{"formula": "monoclinic Na₂CeAg₂S₄", "sg": "C2/m", "xc": "DFT (r2SCAN)", "average volume of sodium atoms by Bader partitioning [Å³]": 10.3, "average volume of silver atoms by Bader partitioning [Å³]": 20.3, "average volume of cerium atoms by Bader partitioning [Å³]": 18.2, "average volume of sulfur atoms by Bader partitioning [Å³]": 30.6}
{"formula": "orthorhombic Y₁₂Cu₅Bi", "sg": "Immm", "xc": "DFT (r2SCAN)", "total magnetic moment per atom [μB/atom]": 0.05}
{"formula": "monoclinic Nb₂TiC₃", "sg": "C2/m", "case": "(010)-oriented surface, 4.7 Å thin film", "xc": "WC", "electronic density of states near the Fermi level (within about 0.2 eV) [states/eV per atom]": 0.552}
{"formula": "rhombohedral Mn₃FeCo₄", "sg": "R3̄m", "xc": "r²SCAN, from the Fermi surface", "mean intraband plasma frequency [eV]": 3.12}
{"formula": "tetragonal Ti₂VIn", "sg": "P4/mmm", "case": "(100)-oriented surface, VIn termination above 2 Ti", "xc": "DFT (r2SCAN)", "work function Φ [eV]": 3.45}
{"formula": "rhombohedral TlNdS₂", "sg": "R3̄m", "xc": "DD-RSH-CAM", "remark": "4f levels left out", "calculated E_gap [eV]": 2.38}
{"formula": "tetragonal FeCo₄", "sg": "I4/mmm", "xc": "DFT (r2SCAN)", "bare intraband plasma frequency ħω_p [eV]": 7.49, "minimum unscreened ħω_p over polarizations [eV]": 7.15, "energy of the lowest-lying plasmon [eV]": 15.51, "−Re(ε)/Im(ε) at a wavelength of 633 nm": 0.06, "solar absorptance αs (opaque) [%]": 31, "fraction of daylight transmitted by a 10-nm-thick film [%]": 27}
{"formula": "amorphous 54HfO₂–46ZrO₂ (mol%)", "xc": "r²SCAN+rVV10", "remark": "a learned potential made the glass", "material density [g/cm³]": 7.568, "Young's modulus E [GPa]": 146.714, "cation coordination number (mean)": 6.450, "mean bond length [Å]": 2.113, "ΔE_form [eV atom⁻¹]": -3.698}